First-principles data

- C14H17NO3 (P-1): r²SCAN+rVV10 E above hull 138 meV/atom, cohesive energy 4.85 eV/atom, theoretical density 1.37 g cm⁻³
- CuIn0.75B0.25S2 (I-42d), randomly substituted solid solution: r²SCAN average indium–sulfur nearest-neighbour (NN) separation 2.48 Å, average boron–sulfur nearest-neighbour (NN) separation 1.99 Å
- MoTeO6 (R-3), interstitial O: r²SCAN with HSE06 band edges E_ZPL (hole capture, initial charge +1) 1.46 eV, relaxation energy for hole capture in charge state +1 1.26 eV
- interface of Al0.3125Ga0.6875As with GaAs, strained to GaP0.75Sb0.25 (001): HSE06+SOC CBO (GaAs − Al0.3125Ga0.6875As) -0.229 eV, VBO (Al0.3125Ga0.6875As − GaAs) -0.180 eV, calculated bandgap of Al0.3125Ga0.6875As 1.764 eV, calculated bandgap of GaAs 1.355 eV
- calcium magnesium zinc oxide CaMg30ZnO32 (P4/mmm): r²SCAN electron occupation of the 3d subshell per zinc atom 9.9, occupied Zn 3d band center relative to the valence band maximum -4.29 eV, electron occupation of the 2p subshell per oxygen atom 5.5, occupied O 2p band center relative to the valence band maximum -2.28 eV
- cesium sodium copper oxide CsNa2CuO2 (I4/mmm): PBEsol frequency of the lowest Γ-point optical mode (negative values denote imaginary frequencies) 39.95 cm^-1, average high-frequency dielectric constant 3.976, long-wavelength index of refraction (isotropic average) 1.994, signed birefringence (n_ε − n_ω) 0.016
- silver calcium tin selenide Ag2CaSnSe4 (I-42m): r²SCAN average electron effective mass 0.18 m_0
- SbSe2 (Cmcm): HSE06 calculated energy band gap 0.00 eV
- barium lanthanum manganese selenide BaLa2MnSe5 (I4/mcm): r²SCAN+rVV10 occupied Mn 3d band center relative to the valence band maximum -2.70 eV, electron occupation of the 4p subshell per selenium atom 4.9, occupied Se 4p band center relative to the valence band maximum -2.26 eV
- NbS4I (C2/c): r²SCAN+rVV10 (remark: metallic, and in good metals electrons carry most of the heat) B/G 2.42, longitudinal sound velocity v_L 3.00 km s⁻¹, speed of sound (transverse waves) 1.55 km s⁻¹, average speed of sound 1.73 km s⁻¹, Debye characteristic temperature 175 K, κ_ph,min 0.39 W/(m·K)
- B2 TiRu (Pm-3m), Cd substituting for Ti, 1 in 16: SevenNet-0 (machine-learned potential) ΔE_sub 1.79 eV
- lanthanum titanium oxide La2Ti3O9 (P63/m): r²SCAN (remark: elastically unstable) theoretical density 4.25 g cm⁻³
- Mg3RhGa2 intermetallic (Immm), (001) surface, 7.7 Å film: HSE06 electronic density of states near the Fermi level (within about 0.2 eV) 0.462 states/eV per atom
- Y2ZrIn intermetallic (P4/mmm): r²SCAN bulk modulus K 61 GPa
- CaLaNi2 intermetallic (Amm2): r²SCAN density of states at the Fermi energy 0.71 per eV per atom
- rubidium phosphide Rb2P3 (Fmmm): r²SCAN+rVV10 Rb phonon band center 74 cm^-1, P phonon band center 247 cm^-1